According to r²SCAN, La2Pd4Ge3Si in P-4m2 has an ε1 at 633 nm of -3.6 and an ε2 at 633 nm of 11.
According to AM05, TaScCa2O6 in #87 (remark: without LO-TO splitting) has a highest Γ-point phonon frequency of 846 cm^-1.
At the r²SCAN level, the (001) surface plane of CrCuCaS3 in #11 (terminated by S over S and Cr) shows a displacement of surface sulfur atoms away from the middle of the slab of 0.02 angstrom.
According to r2SCAN+rVV10 shifted to the HSE06 gap, LaPS4 in #14 has a static index of refraction (electronic only) of 2.26, an electronic contribution to the dielectric constant of 5.10, an index of refraction at 589 nm of 2.36, a birefringence in the long-wavelength limit of 0.116, an optical anisotropy Δn (589 nm) of 0.136 and an Abbe value of 18.
According to r2SCAN+rVV10 with HSE06 band edges, Ni (001) on PbWO4 (001) (scheelite structure) has a Schottky barrier to the conduction band of 1.52 eV.
According to r2SCAN+rVV10, C28H32MnN10O8 in P-1 has a conduction-band density-of-states effective mass of 10 m0, an effective DOS Nc (T = 300 K) of 7.9e+20 cm⁻³, an energy difference from the first conduction band to the next with the same spin of 0.01 eV, an exchange splitting between the conduction band minima of the two spin channels of 0.01 eV, a density of states effective mass of holes of 12 m0 and a hole effective density of states (Nv) at room temperature of 1.1e+21 cm⁻³.
At the r2SCAN+U level, Np3CeCs2O12 in #166 shows a minimum neptunium–oxygen bond distance d_min of 1.98 angstrom, a minimum cerium–oxygen bond distance d_min of 2.24 angstrom and a minimum cesium–oxygen bond distance d_min of 3.44 angstrom.
According to r²SCAN, AuAgTi4 in #123 has a Ti 3d PDOS at EF (states/eV/Ti atom) of 0.48, an Ag 4d PDOS at EF (states/eV/Ag atom) of 0.036 and an Au 5d PDOS at EF (states/eV/Au atom) of 0.065.
At the r²SCAN level, RbIn4 in I4/mmm shows a ħω_p (intraband, unscreened) of 4.60 eV, a lowest of the three principal unscreened plasma energies of 2.80 eV, an energy of the lowest-lying plasmon of 10.14 eV, a percentage of solar radiation absorbed by an opaque slab of 40 %, a T_vis of a 10 nm film of 21 % and a spectral extent of optical hyperbolicity of 0.00 eV.
According to r2SCAN+U, ZnCr3O(PO4)3 in P21/m has an E_hull of 73 meV/atom and a density of 3.75 g/cm³.
According to HSE, Al2O3 in P63/mmc (at 12 GPa) has a calculated bandgap energy of 6.65 eV. As measured, Al2O3 (α, R-3c) at ambient pressure has a band gap of 8.7 eV (single crystal).
According to SCAN, CoPtGe in F-43m (remark: doubtful: it includes the strain energy of another functional's geometry) has a formation energy of -0.26 eV per atom.
At the r²SCAN level, Sn2PtIrMg4 in #187 shows a DOS(EF) of 0.16 per eV per atom.
According to r2SCAN with HSE06 band edges, a N substitutional on O (NO) in Rb2Bi2Se3O9F2 in #8 (Wyck. 2a, frac. coords. 0.94 0 0.42, most defect-favoring growth limit) has a defect formation energy at mid-gap of 3.21 eV.
According to r2SCAN+rVV10, IrLa5S4 in #139 has a colour parameter L* of 58, a CIELAB red-green coordinate a* of 3, a b* of -4 and a CIELAB chroma of 5.
At the r²SCAN level, RhPdBaO6 in #149 shows a mean Bader atomic volume of barium of 25.9 Å^3, a mean Bader atomic volume of palladium of 10.9 Å^3, a mean Bader atomic volume of rhodium of 10.0 Å^3 and a mean Bader atomic volume of oxygen of 14.6 Å^3.
At the r2SCAN+rVV10 and r2SCAN level, GaZnAgTe3 in #8 shows a wavenumber ν̃ of the most intense IR line of 178 cm^-1, an intensity of the strongest infrared line of 138 km/mol, a sum of IR intensities of 767 km/mol and a largest ωLO among the polar modes of 232 cm^-1.
According to r2SCAN+rVV10 with HSE06 band edges, BaF2 (111) (Fm-3m) with a Sn (110) (I4_1/amd) overlayer, lattice match 3 (remark: this method failed a lab check: a barrier's change between two metals on one substrate) has a Schottky barrier to the conduction band of 3.77 eV and a Schottky barrier to the valence band of 5.06 eV.
According to GGA-PBEsol, Hf2TiO6 in #162 has a ⟨ε∞⟩ of 6.308, a static refractive index n(0) averaged over directions of 2.512, a birefringence (ne − no) of -0.092 and a lowest q = 0 optical phonon frequency ν_opt (minus sign if imaginary) of 12.60 cm^-1.
At the r²SCAN level, the (0001) surface plane of InSc2 in #194 (terminated by a half-occupied layer of Sc over ScIn) shows a surface energy γ of 1.38 J/m^2.
According to r2SCAN+U and HSE06, melilite-type MnSr2Si2O7 has a square of the largest thickness-shear coupling factor k of 0.3 %, a maximum effective transverse piezoelectric coefficient e31,f of 0.15 C/m2 and a largest energy harvesting figure of merit e31,f²/ε of 0.4 GPa.
At the r2SCAN+rVV10 level, amorphous Ba34Zr8Te58 oxide (remark: a learned potential made the glass) shows a harmonic specific heat at 100 K of 0.194 J g⁻¹ K⁻¹, a harmonic specific heat at 150 K of 0.252 J g⁻¹ K⁻¹, a harmonic specific heat at 200 K of 0.294 J g⁻¹ K⁻¹, a harmonic specific heat at 250 K of 0.324 J g⁻¹ K⁻¹, a harmonic specific heat at room temperature of 0.347 J g⁻¹ K⁻¹ and a harmonic specific heat at 400 K of 0.376 J g⁻¹ K⁻¹.
According to r2SCAN+rVV10, a-GePTeSe (atomic ratio Ge:P:Te:Se = 42:8:19:31) (remark: a learned potential made the glass; its conductivities tend to be high) has a κ_min (Cahill-Pohl, 300 K) of 0.33 W/(m·K), a high-temperature minimum thermal conductivity (Cahill model) of 0.34 W/(m·K), a longitudinal sound velocity of 2.68 km/s and a transverse sound velocity of 1.47 km/s.
According to r2SCAN shifted to the HSE06 gap, Nd3Si2S8I in #15 has a refractive index (589 nm, 24° from c) of 2.53, an index of refraction along b at a wavelength of 589 nm of 2.53 and a n(589 nm) at 16° from the a axis of 2.55.